Calculated properties

DFT-PBE gives K3CrO4 (I-42m) a mean atomic volume of 19.1 Å³ per atom. DFT-r2SCAN predicts that Ba2PbSbO6 (Fm-3m) has a plasma energy (minimum over polarisation directions) of 2.98 eV, a flat-surface absorptance averaged over the solar spectrum of 70 % and a visible light transmittance of a film 200 nm thick of 44 %.